Q: What does hybrid DFT (HSE06) give for K1 Li1 O5 Si2 (No. 4)?
A: The calculated smallest direct gap is 6.71 eV and the calculated SOC-corrected band gap is 6.64 eV.

Q: What does DFT (r2SCAN) give for Sc3 Se2 Si1 (No. 12)?
A: The electrical resistivity of a square nanowire 8 nm wide at room temperature (r2SCAN) is 44.4 uOhm cm.

Task: estimate the hybrid DFT (HSE06) result for substitutional F on the O site in β-Mg2V2O7 (crystallographic site 2i, (x, y, z) = (0.13, 0.46, 0.79)).
Answer: emission FWHM at room temperature for hole capture in charge state 0 0.80 eV

Q: What does DFT (r2SCAN) give for Mo1 Nb6 Pt1 (No. 139)?
A: The elastic constant C11 is 294 GPa, the elastic constant C12 is 176 GPa, the elastic constant C13 is 149 GPa, the elastic constant C33 is 304 GPa, the elastic constant C44 is 68.1 GPa and the elastic constant C66 is 60.7 GPa.

Task: estimate the r²SCAN+rVV10 with HSE06 band edges result for substitutional O on the Se site in Na3 Se4 Si1 (No. 14) (at (0.34, 0.23, 0.44), Wyckoff 4e, for the growth condition that minimizes the defect's E_f) (remark: further charges may be stable).
Answer: defect formation energy ΔH_D,q (q = 0, E_F = E_V) 1.39 eV

Task: estimate the r²SCAN+D4 result for C2N2O (Cmce).
Answer: average electron effective mass 0.98 m_e

Task: estimate the r²SCAN+rVV10 result for Th2OsSn (P21/m).
Answer: magnetic moment per atom 0.00 μB/atom

Q: What does PET-OMAD-S (machine-learned potential) give for Al2 Nb1 Pt1 (No. 123)?
A: The formation enthalpy is -0.62 eV/atom.

Q: What does r²SCAN+rVV10 give for Y3In3TiS8 (R-3m) (at 300 K)?
A: The grain-interior phonon thermal conductivity parallel to a at 100 nm grain size is 0.91 W/(m K), the κ_L along b in a single 100 nm grain is 0.91 W/(m K) and the phonon thermal conductivity in the c direction inside one 100 nm grain is 0.36 W/(m K).

Task: estimate the hybrid DFT (HSE06) result for Ag2 O2 Pb1 (No. 15).
Answer: calculated smallest direct gap 2.65 eV

Q: What does DFT (r2SCAN) give for Er1 Ru1 Si1 (No. 62)?
A: The C_abs/V of a small sphere in water (400–700 nm) is 14 μm²/μm³ and the C_abs/V of a small sphere in water (700–1350 nm) is 5.8 μm²/μm³.

Q: What does DFT (r2SCAN) give for the (100) surface of CoGeTe (Pbca) (ending in Ge over Te)?
A: The specific surface energy is 1.11 J m-2.

Q: What does r²SCAN+rVV10 give for TmAgTe2 (P-421m)?
A: The bulk modulus K is 51 GPa.

Q: What does DFT (r2SCAN) give for Ir2 Mo1 Rh1 (No. 38)?
A: The R at λ = 450 nm is 66 %, the R at λ = 550 nm is 64 %, the R at λ = 633 nm is 63 % and the R at λ = 650 nm is 62 %.

Q: What does r²SCAN with HSE06 band edges give for an As vacancy defect in chalcopyrite CdSiAs2 (No. 122)?
A: The FWHM at room temperature of the luminescence from electron capture by a centre of charge 0 is 0.23 eV.

Q: What does DFT (PBEsol) give for Ag1 F2 (No. 71) (+4.5% (010) biaxial strain)?
A: The DOS near E_F (about ±0.2 eV) is 0.738 states/eV per atom and the ⟨v_F⟩ is 1.882 10⁵ m/s.

Task: estimate the DFT (r2SCAN) result for a neutral Ni vacancy in NiPt2Be3 (P-3m1).
Answer: change in net magnetic moment per vacancy -3.75 μB

Q: What does PBEsol+DMFT give for As1 Pd1 Sc1 (No. 216)?
A: The maximum dynamically screened moment of a d shell in the paramagnetic state is 0.000 μB and the largest instantaneous d-shell moment m_inst is 0.777 μB.

Task: estimate the DFT (r2SCAN) result for ordered LiNaSe0.5Te0.5 (No. 99).
Answer: lowest ω_opt(Γ) (< 0 if imaginary) -155.3 cm⁻¹, average high-frequency dielectric constant 4.534 and orientationally averaged refractive index in the long-wavelength limit 2.129

Q: What does B3LYP give for C4H16Cl6N2Pt (Immm)?
A: The calculated minimum direct band gap is 3.962 eV.

Q: What does DFT (r2SCAN) give for BaRhAs2 (Cmcm)?
A: The As 4p orbital occupancy per atom is 3.8 and the occupied As 4p band centre relative to E_F is -3.11 eV.

Q: What does r²SCAN+rVV10 give for a-Bi-La-O (cation ratio Bi:La = 50:50) (remark: a learned potential made the glass)?
A: The high-frequency dielectric constant is 4.59 and the ε(0) is 23.8.

Q: What does r²SCAN+rVV10 shifted to the HSE06 gap give for C2H10Br2N4OS2 (No. 13)?
A: The direct-transition absorption onset at α = 1 × 10⁴ cm⁻¹ is 4.53 eV, the calculated absorption onset energy minus bandgap is 0.07 eV, the direct-transition absorption onset at α = 10 × 10⁴ cm⁻¹ is 5.29 eV, the direct contribution to the absorption coefficient at 589 nm is 0.00 per μm and the η_max of an ideal 0.5 μm thick solar cell (direct transitions only) is 0.0 %.

Q: What does DFT (LDA) give for Ba1 F6 Ni1 (No. 166)?
A: The average electron effective mass is 1.76 m_e.